Calculated properties

When TiIn2F6 in C2/m is calculated with r2SCAN+U+rVV10, the in-plane effective electron mass m*e,∥ is 2.8 m_e, the electron density-of-states effective mass is 3.2 m_e, the CB effective density of states at room temperature is 1.5e+20 cm⁻³, the ΔE to next CB is 0.11 eV, the mh is 0.73 m_e and the hole eff. mass (in-plane) is 0.86 m_e.
When V2SnCl6 in C2/m is calculated with r2SCAN+U+rVV10, the in-plane effective electron mass m*e,∥ is 1.8 m_e, the electron density-of-states effective mass is 6.3 m_e, the CB effective density of states at room temperature is 4e+20 cm⁻³, the E(next same-spin CB) − E(lowest CB) is 0.66 eV, the mh is 5.9 m_e and the hole eff. mass (in-plane) is 4.7 m_e.
When ScPSe3S in P-1 is calculated with r2SCAN+rVV10, the in-plane effective electron mass m*e,∥ is 0.66 m_e, the electron density-of-states effective mass is 1.7 m_e, the CB effective density of states at room temperature is 5.5e+19 cm⁻³, the ΔE to next CB is 0.65 eV, the mh is 1.7 m_e and the hole eff. mass (in-plane) is 1.5 m_e.
When MgSbS2I in C2/m is calculated with r2SCAN+rVV10, the in-plane effective electron mass m*e,∥ is 0.36 m_e, the electron density-of-states effective mass is 1.4 m_e, the CB effective density of states at room temperature is 4.1e+19 cm⁻³, the ΔE to next CB is 0.56 eV, the mh is 0.87 m_e and the hole eff. mass (in-plane) is 0.90 m_e.
When C13H10Ag3As2NO5 in P-1 is calculated with r2SCAN+rVV10, the in-plane effective electron mass m*e,∥ is 1.5 m_e, the electron density-of-states effective mass is 1.8 m_e, the CB effective density of states at room temperature is 6.1e+19 cm⁻³, the ΔE to next CB is 0.19 eV, the mh is 5.8 m_e and the hole eff. mass (in-plane) is 3.9 m_e.
When TaOAt2 in C2/m is calculated with r2SCAN+rVV10, the in-plane effective electron mass m*e,∥ is 0.68 m_e, the electron density-of-states effective mass is 1.1 m_e, the CB effective density of states at room temperature is 3e+19 cm⁻³, the ΔE to next CB is 0.42 eV, the mh is 0.50 m_e and the hole eff. mass (in-plane) is 0.35 m_e.
When SiTe2 in P21/c is calculated with r2SCAN+rVV10, the in-plane effective electron mass m*e,∥ is 1.7 m_e, the electron density-of-states effective mass is 3.1 m_e, the CB effective density of states at room temperature is 1.4e+20 cm⁻³, the ΔE to next CB is 0.00 eV, the mh is 0.52 m_e and the hole eff. mass (in-plane) is 0.53 m_e.
When TaO2I in Cmcm is calculated with r2SCAN+rVV10, the in-plane effective electron mass m*e,∥ is 0.33 m_e, the electron density-of-states effective mass is 1.2 m_e, the CB effective density of states at room temperature is 3.4e+19 cm⁻³, the ΔE to next CB is 0.31 eV, the mh is 0.85 m_e and the hole eff. mass (in-plane) is 0.65 m_e.
When CuNBr in P21/c is calculated with r2SCAN+rVV10, the in-plane effective electron mass m*e,∥ is 0.73 m_e, the electron density-of-states effective mass is 1.4 m_e, the CB effective density of states at room temperature is 4e+19 cm⁻³, the ΔE to next CB is 0.40 eV, the mh is 3.2 m_e and the hole eff. mass (in-plane) is 2.1 m_e.
We ran r2SCAN+rVV10 on CeOBr2 in P21/m and found that its in-plane effective electron mass m*e,∥ is 23 m_e, its electron density-of-states effective mass is 26 m_e, its CB effective density of states at room temperature is 3.4e+21 cm⁻³, its ΔE to next CB is 0.00 eV, its mh is 2.9 m_e and its hole eff. mass (in-plane) is 2.7 m_e.
When CmBr4 in P-1 is calculated with r2SCAN+rVV10, the in-plane effective electron mass m*e,∥ is 15 m_e, the electron density-of-states effective mass is 14 m_e, the CB effective density of states at room temperature is 1.3e+21 cm⁻³, the E(next same-spin CB) − E(lowest CB) is 1.02 eV, the mh is 2.8 m_e and the hole eff. mass (in-plane) is 2.0 m_e.
When PdFeCl5 in C2/c is calculated with r2SCAN+U+rVV10, the in-plane effective electron mass m*e,∥ is 0.94 m_e, the electron density-of-states effective mass is 3.9 m_e, the CB effective density of states at room temperature is 2e+20 cm⁻³, the E(next same-spin CB) − E(lowest CB) is 0.01 eV, the mh is 5.2 m_e and the hole eff. mass (in-plane) is 6.9 m_e.
We ran r2SCAN+rVV10 on Au2MgF8 in C2/m and found that its in-plane effective electron mass m*e,∥ is 0.90 m_e, its electron density-of-states effective mass is 2.5 m_e, its CB effective density of states at room temperature is 1e+20 cm⁻³, its ΔE to next CB is 0.02 eV, its mh is 4.4 m_e and its hole eff. mass (in-plane) is 25 m_e.
We ran r2SCAN+rVV10 on SrAl2Cl8 in P2/c and found that its in-plane effective electron mass m*e,∥ is 0.45 m_e, its electron density-of-states effective mass is 0.54 m_e, its CB effective density of states at room temperature is 9.8e+18 cm⁻³, its ΔE to next CB is 0.68 eV, its mh is 4.3 m_e and its hole eff. mass (in-plane) is 3.6 m_e.
We ran r2SCAN+rVV10 on SnOF2 in Pca21 and found that its in-plane effective electron mass m*e,∥ is 0.38 m_e, its electron density-of-states effective mass is 0.45 m_e, its CB effective density of states at room temperature is 7.5e+18 cm⁻³, its ΔE to next CB is 3.05 eV, its mh is 6.4 m_e and its hole eff. mass (in-plane) is 4.3 m_e.
We ran r2SCAN+rVV10 on C9H4CoN2O4 in P21/c and found that its in-plane effective electron mass m*e,∥ is 17 m_e, its electron density-of-states effective mass is 10 m_e, its CB effective density of states at room temperature is 8e+20 cm⁻³, its E(next same-spin CB) − E(lowest CB) is 0.00 eV, its mh is 30 m_e and its hole eff. mass (in-plane) is 20 m_e.
We ran r2SCAN+U+rVV10 on CoO2F2 in P2/c and found that its in-plane effective electron mass m*e,∥ is 10 m_e, its E(next same-spin CB) − E(lowest CB) is 0.00 eV, its mh is 40 m_e and its hole eff. mass (in-plane) is 27 m_e.
When C12H9InO6 in Pmc21 is calculated with r2SCAN+rVV10, the in-plane effective electron mass m*e,∥ is 5.3 m_e, the electron density-of-states effective mass is 5.2 m_e, the CB effective density of states at room temperature is 3e+20 cm⁻³, the ΔE to next CB is 0.07 eV, the mh is 2.1 m_e and the hole eff. mass (in-plane) is 4.4 m_e.
When YSI in Pmmn is calculated with r2SCAN+rVV10, the in-plane effective electron mass m*e,∥ is 1.1 m_e, the electron density-of-states effective mass is 2.5 m_e, the CB effective density of states at room temperature is 9.7e+19 cm⁻³, the ΔE to next CB is 0.08 eV, the mh is 1.0 m_e and the hole eff. mass (in-plane) is 1.2 m_e.
We ran r2SCAN+rVV10 on C14H10CdO6 in P2/c and found that its in-plane effective electron mass m*e,∥ is 2.5 m_e, its electron density-of-states effective mass is 3.9 m_e, its CB effective density of states at room temperature is 2e+20 cm⁻³, its ΔE to next CB is 0.12 eV, its mh is 12 m_e and its hole eff. mass (in-plane) is 8.7 m_e.
When YS2H2I in P21/m is calculated with r2SCAN+rVV10, the in-plane effective electron mass m*e,∥ is 0.64 m_e, the electron density-of-states effective mass is 0.84 m_e, the CB effective density of states at room temperature is 1.9e+19 cm⁻³, the ΔE to next CB is 0.71 eV, the mh is 1.8 m_e and the hole eff. mass (in-plane) is 1.9 m_e.
We ran r2SCAN+rVV10 on PbCaBr4 in C2/m and found that its in-plane effective electron mass m*e,∥ is 0.48 m_e, its electron density-of-states effective mass is 0.87 m_e, its CB effective density of states at room temperature is 2e+19 cm⁻³, its ΔE to next CB is 0.88 eV, its mh is 0.95 m_e and its hole eff. mass (in-plane) is 0.81 m_e.
We ran r2SCAN+rVV10 on BiO(IO3) in Pca21 and found that its in-plane effective electron mass m*e,∥ is 0.39 m_e, its electron density-of-states effective mass is 0.54 m_e, its CB effective density of states at room temperature is 9.9e+18 cm⁻³, its ΔE to next CB is 0.24 eV, its mh is 4.1 m_e and its hole eff. mass (in-plane) is 2.9 m_e.
We ran r2SCAN+rVV10 on C7H5KOS in C2/c and found that its in-plane effective electron mass m*e,∥ is 2.9 m_e, its electron density-of-states effective mass is 2.2 m_e, its CB effective density of states at room temperature is 7.9e+19 cm⁻³, its ΔE to next CB is 0.00 eV, its mh is 21 m_e and its hole eff. mass (in-plane) is 14 m_e.